r2SCAN meta-GGA predicts that tetragonal LiRb₃Ge₉ (space group P4, #75) has an epitaxial strain on silicon (001) at the optimal symmetry-conserving lattice match of 1.6 %, a minimum matching area on Si(001) within 2% lattice mismatch of 59 Å², a lattice mismatch strain with Si(001) for the best simple match that retains symmetry of 1.6 % and an ε_misfit on Si(001) (best simple lattice match) of 1.6 %.